Simulation summary

## orthorhombic Rb₂LiYSb₂ (space group Ibam)
r2SCAN+rVV10 results
formation energy relative to the convex hull: 20 meV per atom
cohesive energy per atom: 3.07 eV per atom
ρ: 3.85 g cm⁻³
formation enthalpy with spin-orbit coupling: -0.868 eV per atom

## monoclinic CuScSe₂ (space group P2/m)
r²SCAN results
formation energy relative to the convex hull: 8 meV per atom
cohesive energy per atom: 4.53 eV per atom
ρ: 5.31 g cm⁻³
experiment: CuScSe2 (trigonal, P-3): density 5.39 g/cm³ (X-ray)

## huntite-type YSc₃(BO₃)₄
r²SCAN results
formation energy relative to the convex hull: 18 meV per atom
cohesive energy per atom: 7.03 eV per atom
ρ: 3.53 g cm⁻³

## tetragonal Cs₃Mg₂Br₅Cl₂ (space group I4/mmm)
r2SCAN+rVV10 results
formation energy relative to the convex hull: 39 meV per atom
cohesive energy per atom: 3.35 eV per atom
ρ: 3.90 g cm⁻³